- orthorhombic AgGe3Te4 (Imm2): r²SCAN+rVV10 Ag 4d orbital occupancy per atom 9.8, DOS-weighted average of E − EF over occupied Ag 4d states -4.36 eV, Ge 4s orbital occupancy per atom 1.8, DOS-weighted average of E − EF over occupied Ge 4s states -7.60 eV, Ge 4p orbital occupancy per atom 2.3, Te 5s orbital occupancy per atom 1.8
- triclinic TbCoSn2 intermetallic (P-1): r2SCAN meta-GGA total magnetic moment without the 4f contribution 0.00 μB per formula unit
- monoclinic Hf2V3MnH2 (hafnium vanadium manganese hydride) (C2/m): r2SCAN meta-GGA net magnetization 0.01 μ_B/atom
- K3Cu3As2 (R-3m), electrons: r²SCAN with spin–orbit coupling thermopower at 300 K for a doping level of 1e+18 cm⁻³ -533 μV K⁻¹, thermopower at 300 K for a doping level of 1e+19 cm⁻³ -337 μV K⁻¹, thermopower at 300 K for a doping level of 1e+20 cm⁻³ -156 μV K⁻¹, thermopower at 300 K for a doping level of 1e+21 cm⁻³ -48 μV K⁻¹
- rhombohedral Hf3V8Al intermetallic (R3m): r2SCAN meta-GGA g(EF) 1.06 per eV per atom
- GaP(100) contacted by NbB: r²SCAN with HSE06 band edges (remark: this method failed its lab check) ΦBn 1.25 eV, ΦBp 0.98 eV
- GaO (P41212): r2SCAN meta-GGA optical dielectric constant 3.76, ionic dielectric constant 3.12, index of refraction 1.94, birefringence magnitude 0.121, reflectance in the transparent region below the gap 0.102, αe 3.67 Å³ per formula unit
- tetragonal Pd2PtAgB (palladium platinum silver boride) (P4/mmm): r2SCAN meta-GGA cell volume per atom 14.5 Å³/atom
- triclinic Sr8Al3 intermetallic (P-1): r2SCAN meta-GGA strontium 4d density of states at the Fermi energy per eV per strontium atom 0.19, aluminum 3p density of states at the Fermi energy per eV per aluminum atom 0.16
- tetragonal Ta2MnIr2NiZn2 (P-4m2): DFT (PBEsol) ΔEf -0.37 eV per atom
- monoclinic MgSc5S6 (magnesium scandium sulfide) (C2/m): r2SCAN meta-GGA reflectivity (450 nm) 6 %, reflectivity (550 nm) 59 %, reflectivity (633 nm) 72 %, reflectivity (650 nm) 74 %
- orthorhombic CsNbB2O6 (Pmn2_1): r²SCANh ΔEf -2.73 eV per atom